DFT results

We ran r²SCAN on La3BiO4Se3 (Amm2) and found that its heat of formation is -2.56 eV/atom.

When monoclinic Rb3HSe2O8 (C2/c) is calculated with r²SCAN, the energy above hull (E_hull) is 0.0 meV/atom, the cohesive energy (E_coh) is 3.69 eV/atom and the mass density is 3.75 g/cc.

When tetragonal Mn2NiRhN (P4/mmm) is calculated with r²SCAN, the σ_abs/V for a small spherical nanoparticle in water at λ = 400–700 nm is 15 μm²/μm³ and the σ_abs/V for a small spherical nanoparticle in water at λ = 700–1350 nm is 4.8 μm²/μm³.

We ran r2SCAN+rVV10 on orthorhombic TlIn2GaTe4 (I222) and found that its heat of formation is -0.41 eV/atom.

We ran r²SCAN on Co3Ni2Cu8 (R-3m) and found that its V/N is 11.1 A^3/atom.

We ran r²SCAN on orthorhombic Ir4CuB3 (Pmmm) and found that its ε″ (interband, 0.5 eV) is 43, its ε″ (interband, 0.75 eV) is 29, its ε″ (interband, 1 eV) is 23, its ε″ (interband, 1.25 eV) is 17, its ε″ (interband, 1.5 eV) is 17 and its ε″ (interband, 2 eV) is 15.

We ran r²SCAN on cubic MgScRhSn (F-43m) and found that its D(E) averaged from about 0.2 eV below to about 0.2 eV above E_F is 0.508 states/eV per atom, its polarization-averaged intraband plasma energy is 5.483 eV and its bulk resistivity × MFP, directional mean is 10.84 10⁻¹⁶ Ω m².

We ran r²SCAN on triclinic TiNbSbO6 (P-1) and found that its mean Ti Bader volume is 7.0 Å3, its mean Nb Bader volume is 9.1 Å3, its mean Sb Bader volume is 18.1 Å3 and its mean O Bader volume is 12.8 Å3.

We ran SevenNet-l3i5 (machine-learned potential) on tetragonal Al2GeS (I-42d) (-1.5% biaxial strain parallel to (110)) and found that its frequency of the lowest Γ-point optical mode (negative values denote imaginary frequencies) is 83.17 1/cm.

When CoHfF6 (R-3) (at 300 K) is calculated with r2SCAN+U, the κ_lat is 3.3 W/m·K, the lattice thermal conductivity κ_l in the absence of isotopic disorder is 3.3 W/m·K, the κ_ph with boundary scattering for 100 nm grains is 2.8 W/m·K, the lattice thermal diffusivity α_L is 1.4 mm²/s, the volumetric specific heat at constant volume is 2.37 MJ/(m³ K) and the specific-heat-weighted anharmonic phonon linewidth in percent of frequency is 4.1.

We ran HSE06+D3 on rhombohedral CaBi2Te4 (R-3m) and found that its theoretical direct gap E_g^dir is 1.09 eV, its mass density is 7.13 g/cc and its energy relative to the most stable decomposition products is 28 meV/atom.

We ran TASK on Cd3HgS3Te (P3m1) (at 4 GPa) and found that its theoretical minimum direct band gap is 0.410 eV.